DFT results

[MACE-MPA-0 (machine-learned potential)] Ga5AlN6 (space group Cmmm): volume of the conventional unit cell = 227.7 Å³, number of atoms in the cell = 24
[PBE] CrN2 (space group P6_3/mmc): volume of the conventional unit cell = 47.52 Å³, number of atoms in the cell = 6
[r²SCAN] CoPdNi4 (space group P2/m): volume of the conventional unit cell = 68.59 Å³, number of atoms in the cell = 6
[r²SCAN] MgNiAgIn (space group F-43m): volume of the conventional unit cell = 263.8 Å³, number of atoms in the cell = 16
[r²SCAN] La2RhAu (space group Amm2): volume of the conventional unit cell = 205.9 Å³, number of atoms in the cell = 8, volume per atom = 25.74 Å³
[PBE] orthorhombic SnSe (space group Pnma): volume of the conventional unit cell = 223.6 Å³, number of formula units Z = 4
[PBEsol] TiNb6N7 (space group R-3m): volume of the conventional unit cell (hexagonal axes) = 433.7 Å³, number of atoms in the cell = 42
[r²SCAN] ZrIrCuIn (space group F-43m): volume of the conventional unit cell = 271.0 Å³, number of atoms in the cell = 16